At the r2SCAN+rVV10 level, Ba2MgBiSb (Cmc21) (at 300 K) shows a frequency ω at which the normalized cumulative κ_L of 100 nm grains reaches 50% of 36 1/cm and a frequency ω at which the normalized cumulative κ_L of 100 nm grains reaches 90% of 80 1/cm. According to r2SCAN meta-GGA, Ba3Hf2O7 (I4/mmm) (calculated at 600 K) has a frequency ω at which the normalized cumulative κ_L of 100 nm grains reaches 50% of 87 1/cm and a frequency ω at which the normalized cumulative κ_L of 100 nm grains reaches 90% of 332 1/cm. According to r2SCAN+U+rVV10, CdCl2-type CoCl2 (R-3m) (calculated at 300 K) has a frequency ω at which the normalized cumulative κ_L of 100 nm grains reaches 50% of 75 1/cm and a frequency ω at which the normalized cumulative κ_L of 100 nm grains reaches 90% of 150 1/cm. At the r2SCAN+rVV10 level, Cu2BeSiTe4 (I-42m) (calculated at 600 K) shows a frequency ω at which the normalized cumulative κ_L of 100 nm grains reaches 50% of 52 1/cm and a frequency ω at which the normalized cumulative κ_L of 100 nm grains reaches 90% of 91 1/cm.